Computed values

Q: What does r2SCAN give for Pu2NiCaN4 in Cmcm, no. 63?
A: The density of states at the Fermi level with spin-orbit coupling is 0.27 per eV per atom.

Q: What does r2SCAN give for InIrLa in C2/m, no. 12?
A: The density of states at the Fermi level with spin-orbit coupling is 0.40 per eV per atom.

Q: What does r2SCAN give for Rh5NpCaP2 in P4/mmm, no. 123?
A: The density of states at the Fermi level with spin-orbit coupling is 0.43 per eV per atom.

Q: What does r2SCAN give for AlIrFe2 in F-43m, no. 216?
A: The density of states at the Fermi level with spin-orbit coupling is 0.63 per eV per atom and the cohesive energy including spin-orbit coupling is 5.22 eV atom⁻¹.

Task: estimate the r2SCAN result for VTi2Sb in Ama2, no. 40.
Answer: density of states at the Fermi level with spin-orbit coupling 1.02 per eV per atom

Task: estimate the r2SCAN result for Pt6PdRu in P4/mmm, no. 123.
Answer: density of states at the Fermi level with spin-orbit coupling 1.43 per eV per atom

Q: What does r2SCAN give for Ir9CrW2 in P4/mmm, no. 123?
A: The density of states at the Fermi level with spin-orbit coupling is 0.51 per eV per atom and the cohesive energy including spin-orbit coupling is 6.66 eV atom⁻¹.

Task: estimate the r2SCAN result for Ba2AgAu3Zn4 in P-4m2.
Answer: density of states at the Fermi level with spin-orbit coupling 0.41 per eV per atom

Task: estimate the r2SCAN+rVV10 result for BiAgCa in P63/mmc, no. 194.
Answer: density of states at the Fermi level with spin-orbit coupling 0.08 per eV per atom

Q: What does r2SCAN give for Ca2MgPt4Sb3 in P-4m2?
A: The density of states at the Fermi level with spin-orbit coupling is 0.42 per eV per atom.

Task: estimate the r2SCAN result for PtTa2 in Fmmm, no. 69.
Answer: density of states at the Fermi level with spin-orbit coupling 0.88 per eV per atom and cohesive energy including spin-orbit coupling 7.19 eV atom⁻¹

Q: What does r2SCAN give for Mg2Pd4GaSn in R-3m?
A: The density of states at the Fermi level with spin-orbit coupling is 0.29 per eV per atom.

Q: What does r2SCAN give for AuAgSc2 in P4/mmm, no. 123?
A: The density of states at the Fermi level with spin-orbit coupling is 0.68 per eV per atom.

Task: estimate the r2SCAN+rVV10 result for SnAgTl2Te4 in C2, no. 5.
Answer: density of states at the Fermi level with spin-orbit coupling 0.34 per eV per atom

Q: What does r2SCAN give for PdPt2Au in R-3m?
A: The density of states at the Fermi level with spin-orbit coupling is 1.22 per eV per atom.

Task: estimate the r2SCAN result for ScHfPtZn in F-43m.
Answer: density of states at the Fermi level with spin-orbit coupling 0.80 per eV per atom and cohesive energy including spin-orbit coupling 4.89 eV atom⁻¹